Simulation summary

Q: What does r2SCAN+rVV10 give for the (001) surface of Ag2In2SeS3 (space group C2) (ending in S over In, from the bulk band edges)?
A: The surface ionization energy is 5.96 eV.